DFT results

Compound	Symmetry	Method	Pd-4d N(EF) per eV per Pd atom	Ag-4d N(EF) per eV per Ag atom	Ga-4s N(EF) per eV per Ga atom	Ga-4p N(EF) per eV per Ga atom
Pd2Ag5Ga	Pbam	r²SCAN	0.26	0.043	0.11	0.54